Calculated properties

At the DFT (r2SCAN) level, CaNb3O6 [Immm] shows a heat capacity at 50 K and constant volume of 19 J/(mol K), a heat capacity at 100 K and constant volume of 71 J/(mol K), a heat capacity at 200 K and constant volume of 153 J/(mol K), a heat capacity at 298 K and constant volume of 194 J/(mol K), a heat capacity at 600 K and constant volume of 233 J/(mol K) and a heat capacity at 1000 K and constant volume of 243 J/(mol K).